DFT results

r2SCAN predicts that Ca2YMg3 [P4/mmm] has an atomic volume of 30.0 Å³ per atom.
r2SCAN+rVV10 predicts that AgLaOS(102) grown on cubic CdS(110) has an interfacial work of separation of 0.827 J/m², a shortest nearest-neighbor distance across the interface of 2.24 Å and an interfacial dipole of -0.953 eV.